Calculated properties

With MACE-MPA-0 (machine-learned potential), we obtain for Ag6Pd in R-3 a unit-cell volume (hexagonal axes) of 368.5 Å³ and a number of formula units Z of 3. Calculations on AlSi2C2N in Cmc21 with r2SCAN+rVV10 yield a cell volume V (24 atoms) of 248.6 Å³ and a volume per atom of 10.36 Å³.